Calculated properties

Pt/GaAs junction, Pt(001) on GaAs(001), with Sn_Ga at the interface, 2D concentration of 1.56×10¹⁴ atoms per cm² by DFT-r2SCAN (remark: the reference site may not be converged; a lone dopant may differ; an idealized interface; this method failed its lab check on Si and Ge) → energy to transfer the dopant from the GaAs interior to the interface -1.42 eV
Zr-for-Ti substitution at the C49-TiSi2(010)//Si(001) interface, 2D concentration of 1.69×10¹⁴ atoms per cm² by DFT-HSE06 (remark: the contact is strongly strained; an idealized interface; the same calculation in r2SCAN failed its lab check) → segregation energy E_seg referenced to C49-TiSi2 bulk (negative = favors interface) -0.42 eV
Bi-for-Ge/Si substitution at the CoSi2(001)/Si0.5Ge0.5(001) heterointerface, 2D concentration of 1.62×10¹⁴ atoms per cm² by DFT-r2SCAN (remark: the contact is strongly strained; a lone dopant may differ; an idealized interface; this method failed its lab check) → energy to transfer the dopant from the Si0.5Ge0.5 interior to the interface -0.71 eV, energy to transfer the dopant from the CoSi2 interior to the interface -1.79 eV, energy change on moving the impurity from the interior of Si0.5Ge0.5 to the interior of CoSi2 1.08 eV
interfacial phosphorus impurity on silicon lattice sites, NiSi(001) on Si(001), 2D concentration of 1.12×10¹⁴ atoms per cm² by DFT-r2SCAN (remark: the contact is strongly strained; the reference site may not be converged; an idealized interface; this method failed its lab check) → segregation energy from bulk Si -0.90 eV, energy to transfer the dopant from the NiSi interior to the interface -0.89 eV, energy to move the dopant from the silicon interior to the NiSi interior -0.01 eV
C in place of Si at the interface of Er3Si5(0001) on Si(111), 1.3×10¹⁴ per cm² by DFT-HSE06 (remark: another sort of site lies lower; an idealized interface; the same calculation in r2SCAN failed its lab check) → segregation energy from bulk Si -0.07 eV, energy to transfer the dopant from the Er3Si5 interior to the interface -0.79 eV, energy to move the dopant from the silicon interior to the Er3Si5 interior 0.72 eV